Computed values

When orthorhombic Tm2AuSi3 (space group Imm2, #44) is calculated with r²SCAN, the unit cell volume (Z = 2) is 229.1 Å³.

When HfSn2PtSe8 (space group P3m1) is calculated with rev-vdW-DF2, the unit cell volume is 296.3 Å³ and the number of formula units Z is 1.